iron palladium in R$\bar{3}$m, No. 166 by MACE-MPA-0 (machine-learned potential) (remark: without LO-TO splitting) → ω$_{max}$(Γ) 225 1/cm
CaLaCo2Ge4 in Amm2, (001) surface, ending in Ge over La and, on the other side, ending in Ge over Ca by DFT-r2SCAN → averaged surface energy E$_{surf}$ 1.26 J/m2, average isotropic surface stress (positive = tensile) -0.8 N/m
Na4P2Se6 in Cmce by r2SCAN+rVV10 shifted to the HSE06 gap → refractive index n along [100] at λ = 589 nm 2.45, n$_{b}$(589 nm) 2.33, refractive index n$_{c}$ at 589 nm 2.50
Ti2Nb2SeS in Imma, +3.38% shear strain between [010] and [001] by HSE06+D3(BJ) → calculated band-gap energy 0.00 eV
Al$_{2}$Au$_{2}$SSe$_{3}$ in C2, No. 5 by DFT-r2SCAN → average volume per atom 23.6 Å³ per atom
Pt$_{2}$S$_{10}$Sn$_{3}$ in C2/m, No. 12 by r2SCAN+D3(BJ) → average volume per atom 21.8 Å³ per atom
K(HF)2(AsF6) in C2/m by DFT-r2SCAN → absolute value of the nuclear quadrupole coupling constant of arsenic 12.7 MHz, As NQR frequency ν$_{NQR}$ (highest line) 7.03 MHz, hydrogen electric field gradient (V$_{zz}$) 3.76 ×10²¹ V/m², asymmetry parameter η of the H EFG tensor 0.00, absolute value of the nuclear quadrupole coupling constant of hydrogen 0.260 MHz, H NQR frequency ν$_{NQR}$ (highest line) 0.195 MHz
Co$_{3}$Rh$_{2}$ in I4/mmm, No. 139 by DFT-PBEsol → C$_{13}$ 197.3 GPa, C$_{33}$ 323.6 GPa, C$_{44}$ 177.6 GPa, largest local magnetic moment (spin contribution) 1.711 μ_B, Poisson's ratio (Voigt–Reuss–Hill average) 0.278, longitudinal sound speed in the polycrystalline material 6.235 km s⁻¹
CoNi$_{4}$Pt$_{5}$ in P4/mmm, No. 123 by DFT-PBEsol → C$_{13}$ 195.6 GPa, C$_{33}$ 321.9 GPa, C$_{44}$ 136.9 GPa, largest local magnetic moment (spin contribution) 1.929 μ_B, Poisson's ratio (Voigt–Reuss–Hill average) 0.309
AsMgPSn in I2$_{1}$2$_{1}$2$_{1}$, No. 24 by r2SCAN+rVV10 → calculated minimum direct band gap 1.39 eV, calculated electronic band gap E$_{g}$ with SOC included 1.35 eV
CrSi4P4 in P1 by DFT-r2SCAN → mean atoms-in-molecules (AIM) charge on Cr 0.82 e, mean atoms-in-molecules (AIM) charge on Si 1.37 e, mean atoms-in-molecules (AIM) charge on P -1.57 e
MgAs4 in P41212 by DFT-r2SCAN → As 4s orbital occupancy per atom 1.7, VBM-referenced center of mass of the occupied As 4s partial DOS -10.61 eV, As 4p orbital occupancy per atom 3.5, VBM-referenced center of mass of the occupied As 4p partial DOS -2.98 eV